[r2SCAN with HSE06's shift] amorphous Zn48Sn28Si18In6 oxide (remark: a learned potential made the glass): refractive index at 633 nm = 1.931
[r2SCAN with HSE06's shift] non-crystalline 47.7Ga2O3-35.8In2O3-16.5ZnO (mol%) (remark: a learned potential made the glass): refractive index at 633 nm = 2.014